DFT results

Formula  Space group  Functional  Remark  Result
Mg3RuPd2Ge3  P-62m  HISS  -  unit-cell volume (Z = 1) 142.4 Å³
C20H24N4O10  P-1  r2SCAN+D3(BJ)  doubtful: the cell isn't fully relaxed  unit-cell volume (Z = 2) 1045 Å³
Y2ScPd  Pnma  r²SCAN  -  unit-cell volume 417.4 Å³; number of formula units Z 4
Th2Pt3Al5  Cmc2_1  r²SCAN  -  unit-cell volume 764.4 Å³; number of formula units Z 4
NiCuIn4  P4/mmm  OFR2  -  unit-cell volume (Z = 1) 118.4 Å³
Ba2SnAs2  Immm  MACE-MPA-0 (machine-learned potential)  -  unit-cell volume 314.6 Å³; number of atoms in the cell 10; volume per atom 31.46 Å³
MoTa2W3  P-3m1  PET-OMat-S (machine-learned potential)  -  unit-cell volume 100.1 Å³; number of formula units Z 1; volume per atom 16.68 Å³
Zr6NiIn2  P-62m  HSE  -  unit-cell volume (9 atoms) 194.0 Å³